First-principles data

When tantala [Pm-3m] is calculated with r2SCAN, the E_ST (electron) is 0.27 eV, the self-trapped electron level depth is 1.75 eV and the self-trapping energy E_ST of an electron polaron on a metal or metalloid atom is 0.27 eV.
When hcp gold is calculated with EAM (force field) (remark: without LO-TO splitting), the highest phonon wavenumber at q = 0 (without LO–TO splitting) is 117 cm-1.
When m-tantalum trisulfide is calculated with r²SCAN+rVV10, the average Ta Bader charge is 2.06 e and the average S Bader charge is -0.69 e.
When C13H19NO3 [P2_1] is calculated with r²SCAN+rVV10, the ΔE(VB1–VB2) is 0.00 eV.
When a Cu dopant on an Y site in Y3Al5O12 garnet is calculated with r²SCAN with HSE06 band edges, the charge-state transition level (1-/0) referenced to the VBM is 1.67 eV, the charge-state transition level (1-/0) under the CBM is 4.58 eV, the charge-state transition level (2-/1-) referenced to the VBM is 4.08 eV and the charge-state transition level (2-/1-) under the CBM is 2.18 eV.
We ran r2SCAN on Co2Ni6Pt [C2/m] and found that its magnitude of the Co spin magnetic moment with spin-orbit coupling is 2.00 μB, its magnitude of the Ni spin magnetic moment with spin-orbit coupling is 0.81 μB, its magnitude of the Pt spin magnetic moment with spin-orbit coupling is 0.36 μB and its spin contribution to the total magnetic moment with SOC is 8.54 μB per formula unit.
We ran r2SCAN on Fe2CoSn [F-43m] and found that its C11 is 188 GPa, its C12 is 137 GPa and its C44 is 105 GPa.
When NaFe(SeO4)2 [C2/m] is calculated with HSE06, the largest sphere-integrated Fe moment magnitude is 4.07 μB.
We ran r²SCAN shifted to the HSE06 gap on YWN3 [Pm] and found that its refractive index (589 nm, 43° from c) is 2.72, its n_b(589 nm) is 3.05 and its refractive index for 589 nm light polarised at an angle of 21° to the a-axis is 3.17.
When AgInCl4 [I-4] (at 3 GPa) is calculated with HSE06, the computed band gap is 3.84 eV.
When Cu3Zn2Ga8 [P2/m] is calculated with r2SCAN, the average Cu Bader charge is -0.21 e, the average Zn Bader charge is -0.02 e and the average Ga Bader charge is 0.08 e.
When a TaNi2 contact to InAs(001) is calculated with r²SCAN with HSE06 band edges (remark: this method failed its lab check), the Schottky barrier height for electrons is -0.28 eV and the Schottky barrier height for holes is 0.53 eV.